First-principles data

According to PBEsol with independent particles and HSE06's gap, at long wavelengths, Li2Sr2MoN4 (P-1) (gap: HSE06, wavelength: 589, thickness: 500) has a static refractive index in the independent-particle approximation of 2.22 and a static birefringence Δn (IPA) of 0.060.
According to r²SCAN with independent particles and HSE06's gap, at long wavelengths, cadmium selenocyanate (#14) (gap: HSE06, wavelength: 589, thickness: 500) has a static refractive index in the independent-particle approximation of 2.01 and a static birefringence Δn (IPA) of 0.411.
According to r²SCAN+rVV10 with independent particles and HSE06's gap, at long wavelengths, Ga<sub>2</sub>SeS<sub>2</sub> (#44) (gap: HSE06, wavelength: 589, thickness: 500) has a static refractive index in the independent-particle approximation of 2.46 and a static birefringence Δn (IPA) of 0.101.
According to r²SCAN with independent particles and HSE06's gap, at long wavelengths, NbOBrCl (C2) (gap: HSE06, wavelength: 496, thickness: 500) has a static refractive index in the independent-particle approximation of 2.24 and a static birefringence Δn (IPA) of 0.414.
According to PBE with independent particles and HSE06's gap, at long wavelengths, HgK<sub>2</sub>SiS<sub>4</sub> (#82) (gap: HSE06, wavelength: 1064, thickness: 500) has a static refractive index in the independent-particle approximation of 2.19 and a static birefringence Δn (IPA) of 0.144.